Calculated properties

compound  symmetry  case  functional  result
monoclinic SrCo3P4O14  P2_1/c, No. 14  at 600 kelvin  r2SCAN+U  median free path (heat carriers) 12 nm; median speed (heat carriers) 3.2 km/s; median lifetime (heat carriers) 3.2 ps
monoclinic Sr2ZnPBi  P2_1/m, No. 11  (010) surface, thickness t = 6.7 Å  PBEsol+D3(BJ)  surface electron affinity 3.19 eV
Bi2MgS4  C2/m  electrons  HSE06 + spin-orbit coupling  Seebeck coefficient at 300 K (doping 1e+18 per cm³) -552 μV/K; Seebeck coefficient at 300 K (doping 1e+19 per cm³) -354 μV/K; Seebeck coefficient at 300 K (doping 1e+20 per cm³) -162 μV/K; Seebeck coefficient at 300 K (doping 1e+21 per cm³) -10 μV/K
orthorhombic intermetallic Ag3Au3In2  Pmmm, No. 47  -  r²SCAN  mean interband ε2 from 800 to 2500 nm 27
orthorhombic intermetallic Ba2Au3Ga  Fmmm, No. 69  -  r²SCAN  states at Fermi level with spin-orbit coupling 0.63 per eV per atom
cubic intermetallic HfPdPtIn  F-43m, No. 216  -  r²SCAN  interband ε2 (0.5 eV) 49; interband ε2 (0.75 eV) 37; interband ε2 (1 eV) 47; interband ε2 (1.25 eV) 26; interband ε2 (1.5 eV) 16; interband ε2 (2 eV) 6.8
tetragonal intermetallic Ti2Ni9Zn  P4/mmm, No. 123  -  r2SCAN + spin-orbit coupling  spin magnetisation 0.12 T
tetragonal intermetallic Nb2RuPdSn2  I-42d, No. 122  (001) surface, terminated by Nb2Sn2 over RuPd, from the bulk band edges  r²SCAN  surface ionization energy 4.68 eV